Simulation summary

According to r2SCAN, YV2Co2 (I4/mmm) has a mean interband ε2 from 800 to 2500 nm of 26.
At the r2SCAN level, iridium tetrafluoride (IrF4) (Fdd2) shows an elastic constant (C11) of 88.6 GPa, an elastic constant (C12) of 63.0 GPa, an elastic constant (C13) of 25.5 GPa, an elastic constant (C22) of 96.1 GPa, an elastic constant (C23) of 30.5 GPa and an elastic constant (C33) of 34.6 GPa.
According to r2SCAN+rVV10, Ni5AgSe (P4/mmm) (lattice fixed to that of Pd5AgSe) has a calculated band gap of 0.00 eV.
At the r2SCAN level, SrCa4Ir (Immm) shows a field gradient Vzz (Sr) of -1.20 ×10²¹ V/m², a field gradient's asymmetry (Sr) of 0.41, a quadrupole coupling size (Sr) of 8.83 MHz and a highest NQR line (Sr) of 1.45 MHz.
At the r2SCAN level, Y2RuGa (P4/mmm) shows a unscreened plasma energy of free electrons of 4.57 eV, a lowest plasmon of 12.07 eV, a sunlight absorbed by an opaque piece of 45 %, a daylight through a 10 nm film of 28 %, a width of hyperbolic range of 0.00 eV and a mean interband ε2 from 800 to 2500 nm of 31.
According to SevenNet-0+D3(BJ) (machine-learned potential), a freestanding sheet of Sn3Pt2S10 (C2/m) (1L nanosheet) has an energy of formation of -0.40 eV/atom.
At the r2SCAN level, scandium dioxide (ScO2) (P-1) (uniaxial [001] strain of +2%) shows a volume of 11.0 Å³/atom.
At the r2SCAN level, Sr2InGaO5 (Cmc21) shows an elastic constant (C44) of 58.0 GPa, an elastic constant (C55) of 54.2 GPa and an elastic constant (C66) of 68.7 GPa.
According to r2SCAN, silver hexafluorogermanate (Ag2GeF6) (P21/c) has a highest polar longitudinal frequency of 628 cm-1.
According to r2SCAN+U, without spin-orbit coupling, over all directions, Sr2CoTeO6 (P21/c) has a mean electron mass of 0.44 m_e.
At the r2SCAN level, HfCrAl4 (Pmma) shows a nearest neighbours (Cr–Al) of 2.38 Å and a nearest neighbours (Hf–Cr) of 2.71 Å.
At the r2SCAN+U level, Pb5MnSb2O11 (Cmcm) shows a distance to the next valence band of its spin of 0.33 eV.
According to HSE06, a Sr dopant on a Zr site neighboring a Nb dopant on a Zr site in m-zirconium dioxide (remark: the host may rearrange around Nb_Zr–Sr_Zr(+2); a lower state of Nb_Zr–Sr_Zr(+2) may be missing; shallow levels aren't counted) has a highest stable charge of 2 e.
According to r2SCAN, Ge2N2O (Cmc21) (+1.6% (001) biaxial strain, out-of-plane dimension fixed) (remark: without LO-TO splitting) has a top optical phonon of 901 cm-1.
At the PBEsol level, Ba2LaRuO6 (R-3) (-1.5% biaxial strain in the (0001) plane) (remark: not the ground state) shows a lowest optical phonon at the zone centre (negative if imaginary) of -50.67 cm⁻¹.
At the r2SCAN level, Sc3MoC3 (Cmcm) shows an interband ε2 (0.5 eV) of 20, an interband ε2 (0.75 eV) of 16, an interband ε2 (1 eV) of 16, an interband ε2 (1.25 eV) of 17, an interband ε2 (1.5 eV) of 15 and an interband ε2 (2 eV) of 13.
At the r2SCAN level, the Li interstitial neighboring a Be dopant on a Ga site in β-gallium(III) oxide (C2/m) shows a transition level above valence band (+1/0) of -0.24 eV.
At the HSE06 level, electrons trapped by the film itself in a-As2Se3 (mean value for the sites sampled) (remark: this method missed its lab check; a learned potential made the glass) shows an effective correlation energy U (charge -1) of -0.43 eV.
At the r2SCAN level, HfTi2Ga2 (P4/mbm) shows an energy of formation of -0.48 eV/atom.
At the LDA level, ordered In0.5Al0.5N (P3m1) (+1% (11-20) biaxial strain, out-of-plane dimension fixed) shows a calculated band gap of 0.87 eV. Measurements on In0.5Al0.5N (alloy, wurtzite, P63mc) find an optical gap of 2.56 eV (film, sputtered on sapphire, degenerate n-type 10^20-10^21 cm-3, Burstein-Moss shifted).
At the r2SCAN+rVV10 level, Rb2GeS3 (C2/m) shows an energy above hull of 0.0 meV/atom, a cohesive energy of 3.62 eV/atom and a density of 3.14 g/cm³.
At the PBEsol level, a Hf2Se3(010) slab (C2/c) (d_slab = 11.1 Å) shows a density of states within about 0.2 eV of the Fermi level of 0.541 states/eV per atom.
At the r2SCAN level, VRh3Zn2 (Cmmm) shows a reflectance (450 nm) of 64 %, a reflectance (550 nm) of 60 %, a reflectance (633 nm) of 58 % and a reflectance (650 nm) of 58 %.
According to a learned potential, a-Si-Sr-O (cation ratio Si:Sr = 65:35) has a density of 3.134 g/cm³, a number density of 66.401 atoms/nm³ and a mean coordination of the cations of 4.969.